Calculated properties

Q: What does HSE06+SOC give for negative charge carriers (e⁻) in triclinic Ti3Sc4O12 (P1, no. 1)?
A: The highest power factor over relaxation time (300 K) is 6.7 ×10¹⁰ W/(m K² s), the highest power factor over relaxation time (600 K) is 9.9 ×10¹⁰ W/(m K² s) and the highest power factor over relaxation time (900 K) is 11 ×10¹⁰ W/(m K² s).

Task: estimate the r²SCAN+SOC result for negative charge carriers (e⁻) in hexagonal SnCuDy (P6_3/mmc, no. 194) (remark: The undoped crystal's own electrons and holes change the coefficient by 10 μV/K or more up to 10²¹ per cm³ at 300 K, up to 10²¹ at 600 K and up to 10²¹ at 900 K, and the second set's often at heavier doping and lower temperature too. Those values hang on the overlap, and on giving electrons and holes the same relaxation time. r2SCAN can close a real gap. In the DFT code and without spin-orbit coupling, HSE06 gives these bands no gap).
Answer: highest power factor over relaxation time (300 K) 0.21 ×10¹⁰ W/(m K² s), highest power factor over relaxation time (600 K) 1.2 ×10¹⁰ W/(m K² s) and highest power factor over relaxation time (900 K) 3.8 ×10¹⁰ W/(m K² s)